Simulation summary

KNb(BO3)2 (space group R-3, rhombohedral) by r2SCAN → static dielectric constant 11.5
BaSr2SiO5 (space group I4/mcm, tetragonal) by r2SCAN → static dielectric constant 15.0
PdBr2 (space group C2/c, monoclinic), applied [001]–[010] shear of +1.2% by PBE+D3(BJ) (remark: doubtful) → static dielectric constant 7.4
Ta9O21(PO4) (space group P4/n) by r2SCAN → static dielectric constant 37.8